Computed values

We ran DFT-r2SCAN on 151Eu Mössbauer spectroscopy of intermetallic NaEuTl2 (space group Fm-3m, #225) and found that its isomer shift against EuF3 (Eu) is -8.6 mm/s, its quadrupole coupling (Eu) is 0.69 mm/s, its field gradient Vzz (Eu) is 0.55 ×10²¹ V/m² and its field gradient's asymmetry (Eu) is 0.00.
We ran DFT-r2SCAN on 151Eu Mössbauer spectroscopy of cubic perovskite CsEuF3 and found that its isomer shift against EuF3 (Eu) is -14.1 mm/s and its quadrupole coupling (Eu) is 0.00 mm/s.
We ran DFT-r2SCAN on 151Eu Mössbauer spectroscopy of europium chromium arsenide (EuCr2As2) (space group I4/mmm, #139) and found that its isomer shift against EuF3 (Eu) is -10.7 mm/s, its quadrupole coupling (Eu) is -3.61 mm/s, its field gradient Vzz (Eu) is -2.87 ×10²¹ V/m² and its field gradient's asymmetry (Eu) is 0.20.